Simulation summary

compound & space group & functional & long-wavelength index of refraction & high-frequency dielectric constant & n at 589 nm & optical birefringence (λ → ∞) & Δn(589 nm) & direct absorption onset at α = 1 μm⁻¹ [eV] \\
\hline
orthorhombic CrAlMg$_{14}$O$_{16}$ & Pmmm & r2SCAN+U shifted to the HSE06 gap & 1.93 & 3.74 & 1.72 & 0.155 & 0.068 & 1.00 \\
BaPbTeSe & P4/mmm & r2SCAN+rVV10 shifted to the HSE06 gap & 3.33 & 11.1 & 5.34 & 0.431 & 1.730 & 1.74 \\